Calculated properties

r²SCAN+rVV10 with HSE06 band edges predicts that an In4Sn3O12(01-1)/HfS2(0001) heterostructure has a valence-band edge of In4Sn3O12 above that of HfS2 of -1.38 eV and a conduction-band edge of In4Sn3O12 above that of HfS2 of -0.44 eV. r²SCAN+rVV10 with HSE06 band edges predicts that Fm-3m BaSe(100) on Fdd2 PtF4(010), fit 3 has a valence-band edge of BaSe above that of PtF4 of 1.88 eV and a conduction-band edge of BaSe above that of PtF4 of 1.25 eV. r²SCAN+rVV10 with HSE06 band edges gives a LaOCl(001)/TiO2(100) [P4_2/mnm] heterostructure a valence-band edge of LaOCl above that of TiO2 of 0.225 eV and a conduction-band edge of LaOCl above that of TiO2 of 2.45 eV. r²SCAN+rVV10 with HSE06 band edges gives a tetragonal PbTiO3(100)/CdZnTe2(001) [zincblende (100)] heterostructure a valence-band edge of PbTiO3 above that of CdZnTe2 of -1.98 eV and a conduction-band edge of PbTiO3 above that of CdZnTe2 of -0.65 eV. r²SCAN+rVV10 predicts that a ZnSnP2(110)/AlAs(110) heterostructure (remark: not checked against measurements) has a valence-band edge of ZnSnP2 above that of AlAs of 0.24 eV and a conduction-band edge of ZnSnP2 above that of AlAs of -0.14 eV. r²SCAN+rVV10 with HSE06 band edges predicts that a Cr2O3(01-12)/cubic ZnS(110) heterostructure has a valence-band edge of Cr2O3 above that of ZnS of -0.591 eV and a conduction-band edge of Cr2O3 above that of ZnS of 0.550 eV. r²SCAN+rVV10 with HSE06 band edges gives P-3m1 CaI2(0001) on C2/c LaNbO4(010) a valence-band edge of CaI2 above that of LaNbO4 of 0.83 eV and a conduction-band edge of CaI2 above that of LaNbO4 of -0.15 eV. r²SCAN+rVV10 with HSE06 band edges predicts that a Ca2Ge(100)/SnO2(110) heterostructure has a valence-band edge of Ca2Ge above that of SnO2 of 3.49 eV and a conduction-band edge of Ca2Ge above that of SnO2 of 1.33 eV.